We ran r²SCAN shifted to the HSE06 gap on ternary skutterudite Rh2Ge3S3 and found that its theoretical onset–gap separation (E_onset − E_gap) is 0.29 eV, its direct absorption onset at α = 10 μm⁻¹ is 2.38 eV, its direct contribution to the absorption coefficient at 589 nm is 6.3 per μm and its ideal PCE at 0.5 μm absorber thickness (direct transitions only) is 24.3 %. We ran r²SCAN on Co2InGa [P4/mmm] and found that its real part of the dielectric function at 633 nm is 0.86 and its ε″(633 nm) is 16. We ran dielectric-dependent PBE0 on amorphous Hf0.7Al0.3O1.85 on GaAs (remark: a learned potential made the glass; this method failed its lab check) and found that its theoretical band gap of the dielectric is 6.377 eV. We ran r²SCAN+U on the (011) surface plane of SrFeP2O7 [P21/c] (terminated by Sr over a half layer of O, Fe and O) and found that its site-projected magnetic moment of the outermost Fe atoms is 3.33 μB. We ran r²SCAN with HSE06 band edges on nitrogen on the oxygen site (NO) in NiAs-type barium monoxide [P63/mmc] and found that its unpaired electron count at charge +2 is 1, its unpaired electron count at charge +1 is 0.00, its unpaired electron count at charge 0 is 1 and its unpaired electron count at charge -1 is 0.00. We ran r²SCAN on SrY3Ru [P63/mmc] and found that its m(Sr) is 0.08 μB, its m(Y) is 0.06 μB and its m(Ru) is -0.05 μB. We ran HSE on HfNbCr4 [F-43m] ((110)-plane biaxial strain: +3%) and found that its density of states N(E) averaged over approximately EF ± 0.2 eV is 0.420 states/eV per atom, its energy relative to the unstrained structure is 24.29 meV per atom and its avg. in-plane stress (+ = tension) is 8.499 GPa. We ran r²SCAN+rVV10 on HoYGeI2 [P3m1] and found that its volume per atom is 32.2 Å3/atom. When InAl2NAs2 [Cm] is calculated with PET-MAD-S 1.6 (machine-learned potential), the frequency of the lowest Γ-point optical mode (negative values denote imaginary frequencies) is 82.94 cm-1. We ran r²SCAN shifted to the HSE06 gap on Gd5Lu3O12 [I212121] and found that its index of refraction along a at a wavelength of 589 nm is 1.98, its RI at 589 nm (along b) is 1.99 and its index of refraction for c-polarized light (589 nm) is 1.98. When Mg [R-3m] is calculated with r²SCAN, the imaginary part of the interband dielectric function at 3 eV is 1.8 and the imaginary part of the interband dielectric function at 5 eV is 0.33. We ran r²SCAN+rVV10 on Dy3InSe2 [P-3m1] and found that its elastic shear modulus is 37 GPa and its E-modulus is 95 GPa. We ran r²SCAN on Pd7Ga3 [C2/m] and found that its mean vibrational wavenumber of the Pd sublattice is 134 cm-1 and its mean vibrational wavenumber of the Ga sublattice is 156 cm-1. We ran r²SCAN+SOC on bismuth oxysulphide (Bi2O2S) [I4/mmm] (remark: The undoped crystal's own electrons and holes change the coefficient by 10 μV/K or more up to 10¹⁹ per cm³ at 900 K, and the second set's often at heavier doping and lower temperature too. Those values hang on the gap, and on giving electrons and holes the same relaxation time. r2SCAN usually makes a gap too narrow. HSE06 gives these bands a gap of 1.27 eV) and found that its undoped electrical conductivity over relaxation time along the a axis at 600 K is 0.0030 ×10¹⁸ per Ω m s, its undoped electrical conductivity over relaxation time along the a axis at 900 K is 0.10 ×10¹⁸ per Ω m s, its intrinsic c-axis conductivity normalised by the relaxation time τ at 600 K is 0.00088 ×10¹⁸ per Ω m s and its intrinsic c-axis conductivity normalised by the relaxation time τ at 900 K is 0.027 ×10¹⁸ per Ω m s. We ran r²SCAN+rVV10 on Hg2Zn3Te5 [P-6m2] and found that its volume per atom is 31.0 Å3/atom. When Hf5Te4 [I4/m] (temp. 300 K) is calculated with r²SCAN (remark: metallic, and in good metals electrons carry most of the heat; the lattice part leaves out scattering by electrons, so may be too high), the electronic contribution to the thermal conductivity (WF law, PBEsol, 300 K) is 12 W/(m·K), the lattice contribution to the thermal conductivity along a within one grain of size 100 nm is 1.9 W/(m·K), the single-grain lattice thermal conductivity κl (b axis, 100 nm grain) is 1.9 W/(m·K) and the lattice contribution to the thermal conductivity along c within one grain of size 100 nm is 3.4 W/(m·K). When WRu2Ni [I4/mmm] is calculated with GGA-PBEsol, the ΔHf is 0.02 eV/atom. When MgCdS2 [C2/m] is calculated with r²SCAN, the bulk modulus divided by modulus of rigidity is 3.18, the longitudinal wave velocity is 4.95 km s⁻¹, the transverse sound velocity is 2.33 km s⁻¹, the Debye velocity is 2.62 km s⁻¹, the Debye temperature (ΘD) is 276 K and the minimal lattice thermal conductivity (k_min) is 0.67 W/(m·K). We ran r²SCAN+rVV10 on scandium sesquitelluride (Sc2Te3) [P-31c] and found that its Sc c-axis RMS displacement at 298 K is 0.098 Å, its √⟨u_⊥c²⟩ of Sc at 298 K is 0.101 Å, its Te c-axis RMS displacement at 298 K is 0.099 Å and its √⟨u_⊥c²⟩ of Te at 298 K is 0.097 Å. When γ-Bi2MoO6 is calculated with G0W0@r²SCAN (with r²SCAN's spin-orbit coupling added), the theoretical smallest direct gap from G0W0 with spin-orbit coupling is 3.66 eV and the lowest direct bandgap relative to the fundamental bandgap (one-shot GW with spin-orbit interaction) is 0.05 eV. We ran r²SCAN with HSE06 band edges on a sulfur-site vacancy (VS) in AgAlSeS [Cc] and found that its zero-phonon line for hole capture in charge state -1 is 2.32 eV, its Franck-Condon shift dFC for capture of a hole by a center of charge -1 is 0.37 eV, its avg. phonon energy (h⁺ capture at q = -1) is 26 meV, its lower bound on the Huang–Rhys factor S for hole capture in charge state -1 is 14.0, its classical activation barrier to radiationless hole capture at a centre of charge -1 is 2.55 eV and its photoluminescence peak energy for radiative recombination of a valence-band hole with the defect in charge state -1 is 1.95 eV. When Ba4In6O13 [Iba2] is calculated with r²SCAN+SOC (remark: The undoped crystal's own electrons and holes change the coefficient by 10 μV/K or more up to 10¹⁸ per cm³ at 900 K, and the second set's often at heavier doping and lower temperature too. Those values hang on the gap, and on giving electrons and holes the same relaxation time. r2SCAN usually makes a gap too narrow. HSE06 gives these bands a gap of 1.65 eV), the ni at 600 K is 6.4e+15 cm^-3 and the ni at 900 K is 1.9e+17 cm^-3. We ran HSE on Y4Ir3Au [P4/mmm] (remark: doubtful) and found that its density of states N(E) averaged over approximately EF ± 0.2 eV is 0.346 states/eV per atom. When SrMgInGe2 [I-4m2] is calculated with r²SCAN, the unscreened free-carrier plasma energy ħω_p is 4.53 eV, the smallest principal Drude plasma energy ħω_p is 3.03 eV, the lowest bulk plasmon energy is 12.74 eV, the solar absorptance of an opaque sample is 48 %, the fraction of daylight transmitted by a 10-nm-thick film is 24 % and the spectral width of the indefinite-permittivity range is 0.00 eV. We ran GGA-PBEsol on VCrO2 [R-3m] (remark: not the ground state) and found that its density of states N(E) averaged over approximately EF ± 0.2 eV is 0.745 states/eV per atom, its mean magnitude of the group velocity on the Fermi surface is 2.707 10⁵ m/s, its spin polarisation of the electronic states near the Fermi level is 11.10 % and its largest atomic spin magnetic moment is 2.463 μB. When Zr3PdAl3Si2 [P-62m] is calculated with r²SCAN, the electric field gradient Vzz at Zr is -2.18 ×10²¹ V/m², the electric field gradient asymmetry η at the zirconium nucleus is 0.73, the absolute value of the nuclear quadrupole coupling constant of zirconium is 9.30 MHz, the highest zero-field quadrupole resonance frequency of the Zr nuclei is 2.57 MHz, the electric field gradient Vzz at Pd is -1.78 ×10²¹ V/m² and the electric field gradient asymmetry η at the palladium nucleus is 0.00. When Zn on Si(111) is calculated with r²SCAN, the interfacial energy σ is 0.753 J/m2. When germanium(IV) selenide (GeSe2) [P41212] is calculated with GGA-PBEsol, the average electron effective mass is 0.56 m₀. We ran GGA-PBEsol on RhAl [P4mm] and found that its volume per atom is 13.6 Å3/atom. When Pr3Be4Si4 [Immm] is calculated with r²SCAN (remark: 4f levels left out), the theoretical energy gap is 0.00 eV. When Nb2V2Mo3 [C2/m] is calculated with r²SCAN, the Drude plasma frequency is 5.64 eV, the root mean square (RMS) electron velocity on the Fermi surface is 5.04 ×10⁵ m/s, the ρ0 × λ is 8.54 ×10⁻¹⁶ Ω m², the minimum plasma energy ħω_p is 4.81 eV, the highest plasma frequency ωp in any direction is 6.83 eV and the electrical resistivity times electron mean free path (ρ·λ) for transport along the best axis is 6.11 ×10⁻¹⁶ Ω m². We ran r²SCAN on Sc6In3Al [P21/m] and found that its maximum sphere-projected spin moment is 0.50 μB.